Simulation summary

Co3RuS8 (R-3)
functional: DFT (r2SCAN)
magnetic moment: 0.25 μB per atom

CaAgBi (P63mc), (10-10) surface, ending in AgBi over 2 Ca
functional: r2SCAN+rVV10
electron work function: 4.13 eV

gadolinium sulfide GdS$_2$ (P2$_1$/c)
functional: DFT (r2SCAN)
elastic stiffness C46: 2.1 GPa

TiCo3 (I4/mmm)
functional: DFT-PBEsol
unit cell dimension a: 3.548 Å
cell parameter along the c axis: 7.188 Å
mass per unit volume: 8.246 g cm⁻³
avg. NN distance r$_{NN}$: 2.509 Å
mean Ti–neighbor distance (12 nearest neighbors): 2.520 Å

pseudowollastonite-type SrSiO$_3$, oxygen-site chlorine (Cl$_{\mathrm{O}}$), site 8f at 0.22 0.41 0.38, in the growth that favours it most
functional: r2SCAN with HSE06 band edges
E$_{form}$ at the VBM (q = +1): -1.70 eV
E$_{form}$ at the VBM (q = 0): 3.15 eV
E$_{form}$ at the VBM (q = -1): 7.30 eV

K$_5$CsO$_2$I$_2$ (Cmmm)
functional: r2SCAN+rVV10 shifted to the HSE06 gap
calculated onset energy in excess of the band gap E$_g$: 0.28 eV
direct absorption edge (α = 10 μm⁻¹): 4.64 eV
linear absorption coefficient (direct transitions, 589 nm): 0.37 per μm
ideal PCE at 0.5 μm absorber thickness (direct transitions only): 14.9 %

Sr$_3$Ge$_2$P$_4$ (P2$_1$/c), at 600 K
functional: r2SCAN+rVV10
lattice contribution to the thermal conductivity parallel to a: 2.2 W m⁻¹ K⁻¹
lattice thermal conductivity along [010]: 2.1 W m⁻¹ K⁻¹
κ$_{ph}$ ∥ c: 2.6 W m⁻¹ K⁻¹

zirconium beryllium arsenide Zr$_2$BeAs (P2$_1$/m)
functional: DFT (r2SCAN)
resistivity × MFP, worst axis: 30.7 ×10⁻¹⁶ Ω m²